Task: estimate the r²SCAN result for Al2TiO5 (space group Pnnm).
Answer: largest Ti–ligand distance in the first coordination shell 1.825 Å